Q: What does DFT (r2SCAN) give for gurimite (Ba3V2O8)?
A: The depth of the self-trapped electron's level is 1.74 eV, the electron self-trapping energy is 0.72 eV and the depth of the level of an electron self-trapped on V is 1.74 eV.